DFT results

r2SCAN gives ordered Mg0.5Zn2.5Ti2 (space group No. 123) a mean Bader charge (Mg) of 1.51 e, a mean Bader charge (Ti) of 1.03 e and a mean Bader charge (Zn) of -1.12 e.
r²SCAN+U gives RbCaTiF6 (space group No. 74) a mean Bader charge (Rb) of 0.93 e, a mean Bader charge (Ca) of 1.70 e, a mean Bader charge (Ti) of 2.19 e and a mean Bader charge (F) of -0.80 e.
r2SCAN predicts that ZrTi2As (space group Cmcm) has a mean Bader charge (Zr) of 0.86 e, a mean Bader charge (Ti) of 0.59 e and a mean Bader charge (As) of -2.03 e.
r2SCAN gives Pd8In2Al (space group No. 71) a mean Bader charge (Pd) of -0.44 e, a mean Bader charge (In) of 0.80 e and a mean Bader charge (Al) of 1.92 e.
r²SCAN+rVV10 gives RbK(NH2)2 (space group Pm) a mean Bader charge (Rb) of 0.81 e, a mean Bader charge (K) of 0.83 e, a mean Bader charge (N) of -1.34 e and a mean Bader charge (H) of 0.26 e.
r2SCAN predicts that NbVPd2 (space group No. 123) has a mean Bader charge (Nb) of 0.89 e, a mean Bader charge (V) of 0.99 e and a mean Bader charge (Pd) of -0.94 e.
r²SCAN+rVV10 gives CsFe4HC13O13 (space group No. 9) a mean Bader charge (Cs) of 0.95 e, a mean Bader charge (Fe) of 0.78 e, a mean Bader charge (H) of -0.24 e, a mean Bader charge (C) of 0.92 e and a mean Bader charge (O) of -1.21 e.
r2SCAN predicts that ZrPdSn (space group No. 62) has a mean Bader charge (Zr) of 1.50 e, a mean Bader charge (Pd) of -0.91 e and a mean Bader charge (Sn) of -0.59 e.
r2SCAN predicts that promethium(III) fluoride (PmF3) (space group No. 139) has a mean Bader charge (Pm) of 2.44 e and a mean Bader charge (F) of -0.81 e.
r2SCAN predicts that DyCoSi2 (space group No. 63) has a mean Bader charge (Dy) of 1.60 e, a mean Bader charge (Co) of -1.02 e and a mean Bader charge (Si) of -0.29 e.
r2SCAN predicts that SrLa2Ag2Al7 (space group No. 166) has a mean Bader charge (Sr) of 1.35 e, a mean Bader charge (La) of 1.11 e, a mean Bader charge (Ag) of -1.27 e and a mean Bader charge (Al) of -0.15 e.
r²SCAN+rVV10 predicts that OsTc2O8 (space group P-3m1) has a mean Bader charge (Os) of 2.12 e, a mean Bader charge (Tc) of 2.48 e and a mean Bader charge (O) of -0.88 e.